First-principles data

HgCdBe2Se4 (I-4)
functional: r2SCAN+rVV10
total magnetic moment per formula unit: 0.00 μB

ZrTi5Rh6 (Cmmm)
functional: r2SCAN meta-GGA
net magnetic moment: 2.00 μB per formula unit

MnBe2Sb (P4/nmm)
functional: r2SCAN+rVV10
total magnetic moment per formula unit: 0.00 μB

Na2Ni2TiS4 (C2/m)
functional: r2SCAN meta-GGA
magnetic moment per formula unit: 1.65 μB